First-principles data

cubic TlPtMgLu [F-43m, No. 216] was studied in r²SCAN+rVV10, where its total spin moment per formula unit equals 0.00 μB. trigonal Co6N [P-31m, No. 162] was studied in GGA-PBEsol (remark: another spin order may be lower), where its total spin moment per formula unit equals 8.02 μB.